DFT results

SrRhCu [Imma] | r²SCAN | unit cell volume (12 atoms) 221.9 Å³
AlC [P6<sub>3</sub>/mmc, hexagonal] | PET-OMAD-S (machine-learned potential) | unit cell volume (4 atoms) 45.54 Å³
CsSiTe<sub>3</sub> [Cc, monoclinic] | r²SCAN+rVV10 | unit cell volume 1524 Å³ | number of formula units Z 8
rock-salt SnTe [Fm-3m, cubic] | GGA-PBE | unit cell volume (8 atoms) 261.7 Å³
AlTe<sub>2</sub> [C2/m, monoclinic] | r²SCAN+rVV10 | unit cell volume 366.1 Å³ | number of formula units Z 4
Mg<sub>2</sub>SnSiN<sub>4</sub> [I-42m, tetragonal] | r²SCAN+D3(BJ) | unit cell volume 190.9 Å³ | number of formula units Z 2
hexagonal WC | r²SCAN | unit cell volume 20.84 Å³ | number of atoms in the cell 2
InAlNSb [R3m, rhombohedral] | DFT-LDA | unit cell volume (hexagonal axes, Z = 3) 250.2 Å³
BaSrCa<sub>4</sub>O<sub>6</sub> [C2/m, monoclinic] | MACE-MPA-0 (machine-learned potential) | unit cell volume (Z = 2) 382.0 Å³
In<sub>3</sub>Ga<sub>2</sub>Al<sub>2</sub>P<sub>7</sub> [I-4m2, tetragonal] | GGA-PBEsol | unit cell volume (Z = 2) 626.1 Å³ | volume per atom 22.36 Å³
C15 NbCr<sub>2</sub> | PET-OMat-S (machine-learned potential) | unit cell volume 336.0 Å³ | number of atoms in the cell 24
La<sub>3</sub>GaO [P4/mmm, tetragonal] | r²SCAN | unit cell volume (Z = 1) 122.0 Å³